Simulation summary

compound & symmetry & system & theory & remark & formation energy [eV per atom] \\
\hline
BaPbTi2S6 & P4/mmm & m/n superlattice, m = 1, n = 1 & PET-MAD-S 1.6 (machine-learned potential) & - & -1.49 \\
Mo3IrCuAl3 & P3m1 & - & HSE06 & doubtful: it includes the strain energy of another functional's geometry & -0.12 \\
Co3FeS4 & P-43m & - & r2SCAN & - & -0.44 \\
Na2SrBiF & P4/mmm & - & r2SCAN & - & -1.71 \\
LaY3Rh3PtSbTe3 & R3m & - & r2SCAN+rVV10 & - & -1.24 \\
ScRh2NiB & P4/mmm & - & rev-vdW-DF2 & - & -0.70 \\
Ta2NbC2Si & I4mm & - & MACE-MPA-0 (machine-learned potential) & - & -0.29 \\
Mg2GaF7 & P42/mnm & - & r2SCAN & - & -3.44 \\
Co(VO)2(PO4)2 & P21/c & - & r2SCAN+U & - & -2.38 \\
Al2BiSbO8 & Cmmm & - & r2SCAN & - & -2.13 \\
La3Pt2Ga4 & C2/m & - & r2SCAN & - & -1.01 \\
LiPbAuSe2 & P2/c & - & r2SCAN+rVV10 & - & -0.65 \\
Pb4MgSeTe4 & I4/mmm & - & SCAN+rVV10 & - & -0.49 \\
CrTa4NbGe6 & P2/m & - & LDA & doubtful: it includes the strain energy of another functional's geometry & 0.11 \\
InAlB2Sb4 & Pmm2 & - & PBEsol+D3 & doubtful: it includes the strain energy of another functional's geometry & 0.35 \\
Ag2Ge3 & P63/mmc & - & GAM & doubtful: it includes the strain energy of another functional's geometry & 0.46 \\
CrMo3C2N2 & P3m1 & - & r2SCAN & - & -0.29 \\
Mn3GaN & Pm-3m & - & BEEF-vdW & - & -0.26 \\
Na4Mg(SCN)6 & P-31c & - & r2SCAN & - & -0.41 \\
C7H6FNS & P-1 & - & r2SCAN+rVV10 & - & -0.17 \\
SrAgTeI & P4/nmm & - & r2SCAN & - & -1.18 \\
AgSn & P2/m & - & PBEsol+D3(BJ) & - & 0.01 \\
MgTi2C & R-3m & - & SCAN & doubtful: it includes the strain energy of another functional's geometry & -0.58 \\
Mn8Ga4CN3 & P-3m1 & - & r2SCAN & - & -0.34 \\
TaAl4 & I4/m & - & r2SCAN & - & -0.19 \\
ScCuAg2 & I-4m2 & - & r2SCAN & - & -0.14 \\
Ti2MoTe4 & C2/m & - & r2SCAN & - & -0.58 \\
Na3Al2H6F3 & P63/m & - & r2SCAN+rVV10 & - & -1.25 \\
rock-salt PmN & - & - & r2SCAN & - & -1.67 \\
Cd7Te6S & R3m & - & r2SCAN+rVV10 & - & -0.53 \\
Hf10Ge7 & P-31m & - & r2SCAN & - & -0.73 \\
La2NiZrS5 & Cmc21 & - & r2SCAN & - & -2.00 \\